Calculated properties

PBEsol run on CoCu4Al5 (C2/m), (100) surface, 20.0 Å film finished: surface formation energy = 1.9 J/m^2
r2SCAN+rVV10 shifted to the HSE06 gap run on C14H13N5O5 (P-1) finished: refractive index at 589 nm for light polarized at 32° to b = 1.50, 589 nm refractive index along an indicatrix axis inclined at 25° to a = 1.94, refractive index (589 nm, 30° from c) = 2.86
r2SCAN+rVV10 run on a-Ti–Zr–O (28.3 at.% Ti, 5 at.% Zr and 66.7 at.% O) (remark: a learned potential made the glass) finished: c_v (harmonic, 500 K) = 0.761 J g⁻¹ K⁻¹, c_v (harmonic, 600 K) = 0.790 J g⁻¹ K⁻¹
PBEsol run on LaFeCuAl5 (Imm2) (remark: without LO-TO splitting) finished: maximum zone-center phonon frequency (no LO-TO splitting) = 431 cm^-1